compound & symmetry & theory & formation energy from the elements [eV/atom] & experimental value \\
\hline
Ca1 F6 Mg1 Mn1 & P$\bar{3}$1c, trigonal & r2SCAN+U & -3.6 & - \\
Rb3Ac2US6 & C2/m & r2SCAN+rVV10 & -2.0 & - \\
Gd1 N1 & Fm$\bar{3}$m, cubic & GGA-PBEsol & -1.7 & formation enthalpy -331 kJ/mol (rock salt) \\
Te8 Zr9 & Imm2, orthorhombic & r2SCAN meta-GGA & -0.9 & - \\